DFT results

Formula, Space group, Functional, Result
ScPuCl5, C2/c, r2SCAN+rVV10, minimum scandium–chlorine bond distance d_min 2.42 Å; minimum plutonium–chlorine bond distance d_min 2.84 Å
C13H16ClCuN3O3, P-1, r2SCAN+rVV10, minimum hydrogen–oxygen bond distance d_min 0.97 Å; minimum nitrogen–hydrogen bond distance d_min 1.03 Å; minimum hydrogen–carbon bond distance d_min 1.08 Å; minimum carbon–oxygen bond distance d_min 1.27 Å; minimum nitrogen–carbon bond distance d_min 1.34 Å; minimum nitrogen–copper bond distance d_min 1.95 Å
ZrAu intermetallic, P4/nmm, r2SCAN, minimum zirconium–gold bond distance d_min 2.87 Å
Ni2RuIr2 intermetallic, Immm, r2SCAN, minimum nickel–iridium bond distance d_min 2.49 Å; minimum nickel–ruthenium bond distance d_min 2.62 Å